DFT results

hybrid DFT (HSE06) predicts that the (110) facet of Ba2TbNbO6 (I4/m) (O-terminated, with TbNbO2 beneath, from the bulk band edges) (remark: 4f levels left out) has a conduction band minimum below the vacuum level of 1.72 eV.
DFT (r2SCAN) predicts that the (010) surface of Ba3P4O13 (P-1) (ending in half a plane of Ba over O, from the bulk band edges) has a conduction band minimum below the vacuum level of -0.17 eV.
DFT (r2SCAN) predicts that the (101) facet of Sr2Cu2CoO2S2 (I4/mmm) (terminated by half a layer of Sr, with O beneath, from the bulk band edges) has a conduction band minimum below the vacuum level of 1.15 eV.
hybrid DFT (HSE06) predicts that the (102) facet of Gd3BiO7 (P-1) (terminated by 3 O, with 3 O and O beneath, from the bulk band edges) has a conduction band minimum below the vacuum level of 4.36 eV.
DFT (r2SCAN) gives the (110) facet of Ba2Cu2O5 (Pna21) (terminated by O (out of BaO), with Cu, Ba, half a layer of O, Ba (out of BaO) and BaO beneath, from the bulk band edges) a conduction band minimum below the vacuum level of 2.79 eV.
hybrid DFT (HSE06) gives the (001) facet of CH5B9Br5Cs (P4/nmm) (terminated by half a layer of Cs, with Br beneath, from the bulk band edges) a conduction band minimum below the vacuum level of 1.19 eV.
hybrid DFT (HSE06) gives the (001) surface of BaSc2Si3O10 (P21/m) (ending in 2 O (out of BaO2) over Ba (out of BaO2) and Si2O2, from the bulk band edges) a conduction band minimum below the vacuum level of 0.79 eV.
hybrid DFT (HSE06) predicts that the (001) facet of ordered ZnSe0.5S0.5 (P-4m2) (terminated by half a layer of Zn, with Se beneath, from the bulk band edges) has a conduction band minimum below the vacuum level of 3.23 eV.
DFT-PBEsol gives the (010) surface of Ga3AlN4 (Cm) (7.9 Å film) a conduction band minimum below the vacuum level of 3.87 eV.
hybrid DFT (HSE06) gives the (103) surface of Be2SeS (I-42d) (ending in half a plane of Be over Se, from the bulk band edges) a conduction band minimum below the vacuum level of 3.08 eV.
r2SCAN+D3(BJ) predicts that the (110) facet of Sc2InAlN4 (P4mm) (6.7 Å slab) has a conduction band minimum below the vacuum level of 2.50 eV.
DFT (r2SCAN) predicts that the (101) surface of FeAl3 (P42/mnm) (ending in Fe over Al, from the bulk band edges) has a conduction band minimum below the vacuum level of 4.66 eV.